DFT results

formula; space group; functional; formation energy [eV/atom]
PbCe2N2; #139; r2SCAN; -1.34